First-principles data

Q: What does DFT-PBE give for In2GaAlSe6 in P-6m2?
A: The volume of the unit cell is 257.1 Å³ and the number of formula units Z is 1.

Q: What does DFT-HSE06 give for Ni3Sb in Pm-3m, No. 221?
A: The volume of the unit cell is 49.87 Å³ and the number of atoms in the cell is 4.

Task: estimate the PET-MAD-S 1.6 (machine-learned potential) result for PbGe5 in I-4m2, No. 119.
Answer: volume of the unit cell (12 atoms) 311.9 Å³

Q: What does rev-vdW-DF2 give for K3H2 in P-3m1, No. 164?
A: The volume of the unit cell is 150.8 Å³ and the number of atoms in the cell is 5.

Task: estimate the SevenNet-l3i5 (machine-learned potential) result for AlInNSb in R3m, No. 160.
Answer: volume of the unit cell (hexagonal axes) 267.4 Å³, number of atoms in the cell 12 and volume per atom 22.28 Å³

Q: What does DFT-PBEsol give for Ti2WNbO8 in Immm, No. 71?
A: The volume of the unit cell (24 atoms) is 261.4 Å³ and the volume per atom is 10.89 Å³.

Task: estimate the r2SCAN+U result for CrCsF4 in P-1, No. 2.
Answer: volume of the unit cell (Z = 2) 214.1 Å³

Task: estimate the r2SCAN+rVV10 result for dibismuth tetroxide in C2/c, No. 15.
Answer: volume of the unit cell (24 atoms) 335.8 Å³ and volume per atom 13.99 Å³

Q: What does rev-vdW-DF2 give for BiSb3Se6 in Cm, No. 8?
A: The volume of the unit cell is 551.9 Å³, the number of formula units Z is 2 and the volume per atom is 27.60 Å³.

Q: What does PBE+U give for MnIn3F6 in P4/mnc, No. 128?
A: The volume of the unit cell is 347.2 Å³, the number of atoms in the cell is 20 and the volume per atom is 17.36 Å³.

Q: What does vdW-DF-cx give for Pb5SnSiC in I-4, No. 82?
A: The volume of the unit cell is 508.8 Å³ and the number of atoms in the cell is 16.

Q: What does SevenNet-0 (machine-learned potential) give for Ru4VZr3 in Im-3m, No. 229?
A: The volume of the unit cell (Z = 2) is 268.5 Å³.

Task: estimate the DFT (LDA) result for anti-Ruddlesden-Popper Bi2Ba4O.
Answer: volume of the unit cell (14 atoms) 488.0 Å³ and volume per atom 34.86 Å³

Task: estimate the DFT-r2SCAN result for SmCo2B2 in I4/mmm.
Answer: volume of the unit cell (Z = 2) 126.2 Å³ and volume per atom 12.62 Å³

Task: estimate the GFN1-xTB (tight binding) result for BC8 elemental tin.
Answer: volume of the unit cell (16 atoms) 479.9 Å³

Q: What does DFT-PBEsol give for CuAuLa2 in Fm-3m, No. 225?
A: The volume of the unit cell (16 atoms) is 393.5 Å³.

Q: What does PET-MAD-S 1.6 (machine-learned potential) give for cadmium monosulfide in R3m, No. 160?
A: The volume of the unit cell (hexagonal axes, 18 atoms) is 456.6 Å³ and the volume per atom is 25.37 Å³.

Task: estimate the PET-OMat-S (machine-learned potential) result for common salt.
Answer: volume of the unit cell (Z = 4) 184.7 Å³ and volume per atom 23.08 Å³

Task: estimate the DFT-PBEsol result for CsMnFeCl6 in P-31c (remark: not the ground state).
Answer: volume of the unit cell 531.8 Å³, number of formula units Z 2 and volume per atom 29.54 Å³

Task: estimate the DFT-PBEsol result for Nb3V3Ge2Si in P-62m, No. 189.
Answer: volume of the unit cell 134.1 Å³ and number of formula units Z 1

Q: What does rev-vdW-DF2 give for titanium(IV) telluride in P63/mmc, No. 194?
A: The volume of the unit cell is 164.7 Å³ and the number of formula units Z is 2.

Q: What does DFT-r2SCAN give for dipotassium selenate in Fddd, No. 70?
A: The volume of the unit cell (56 atoms) is 1025 Å³.

Task: estimate the rigid-ion Morse (force field) result for Al4ZnMgO8 in F-43m, No. 216.
Answer: volume of the unit cell 524.0 Å³, number of atoms in the cell 56 and volume per atom 9.356 Å³

Q: What does PET-OMat-S (machine-learned potential) give for 211 MAX phase AlTa2C?
A: The volume of the unit cell (Z = 2) is 116.3 Å³.

Task: estimate the DFT-PBEsol result for AlGaIn2S6 in P-6m2, No. 187.
Answer: volume of the unit cell 206.5 Å³, number of formula units Z 1 and volume per atom 20.65 Å³

Q: What does SevenNet-0 (machine-learned potential) give for PbNi5As in P4/mmm, No. 123?
A: The volume of the unit cell is 94.58 Å³, the number of formula units Z is 1 and the volume per atom is 13.51 Å³.

Task: estimate the DFT (LDA) result for cubic lead(II) titanate.
Answer: volume of the unit cell 58.84 Å³, number of atoms in the cell 5 and volume per atom 11.77 Å³

Task: estimate the PET-OMat-S (machine-learned potential) result for Al4AgAu in Cccm, No. 66.
Answer: volume of the unit cell 426.8 Å³ and number of atoms in the cell 24

Q: What does DFT-PBEsol give for IrCoBaGe2 in I-4m2, No. 119?
A: The volume of the unit cell is 197.6 Å³ and the number of formula units Z is 2.

Task: estimate the MACE-MPA-0 (machine-learned potential) result for Au4TiMg in Cmmm, No. 65.
Answer: volume of the unit cell (Z = 2) 209.2 Å³ and volume per atom 17.44 Å³

Task: estimate the DFT-PBEsol result for Cu6Co in R-3m, No. 166.
Answer: volume of the unit cell (hexagonal axes) 235.0 Å³ and number of atoms in the cell 21

Q: What does DFT-PBEsol give for AlGa4InAs2N4 in P1, No. 1?
A: The volume of the unit cell (12 atoms) is 177.4 Å³.